We ran r²SCAN on Ba4Au7GaF32 [P1] and found that its magnetic moment is 0.00 μ_B/atom.
We ran isotropic Eliashberg theory in PBEsol on CN4V5 [P-6m2] and found that its superconducting critical temperature Tc from the isotropic Eliashberg equations is 0.0 K.
When MoSiY [Pnma] is calculated with r²SCAN, the product of resistivity and electron mean free path along the least favourable axis is 34.9 ×10⁻¹⁶ Ω m².
When Ba2CaIn2P4 [C2/m] (for T = 300 K) is calculated with r2SCAN+rVV10, the third-order force as a percentage of the second-order force for classical thermal displacements is 20, the percentage of the inverse lifetime of heat-carrying phonons due to four-phonon collisions is 8 and the off-diagonal contribution to lattice thermal conductivity in percent is 5.